DFT results

HfTi2S3 (P-62c) by AM05 (remark: doubtful: it includes the strain energy of another functional's geometry) -> formation energy referenced to the P-6m2 phases of TiS and HfS 18.35 meV/atom